Within GGA-PBE, SiSn (Imm2) is found to have a cell volume V of 336.9 Å³ and a number of atoms in the cell of 12.
Y4N2Br3Cl3 (Cm) was studied in GGA-PBEsol, where its unit cell volume equals 579.3 Å³ and its number of atoms in the cell equals 24.
Within GGA-PBE, CsMnO4 (I41/amd) is found to have a cell volume of 497.5 Å³ and a number of atoms in the cell of 24.
Within vdW-DF-C09, CuAl2-type In₂Cu is found to have a unit-cell volume (Z = 4) of 234.2 Å³.